Computed values

When Ca4Pt (Pm-3m) is calculated with r2SCAN, the volume of the unit cell is 181.3 Å³ and the number of atoms in the cell is 5. When Ag₇O₈(NO₃) (Fmm2) is calculated with r2SCAN, the volume of the unit cell is 966.0 Å³, the number of atoms in the cell is 76 and the volume per atom is 12.71 Å³.